crystal, symmetry, functional, main EELS peak energy (TDDFT) [eV]
CuHfMnS₄, Imma, time-dependent r2SCAN, 20.9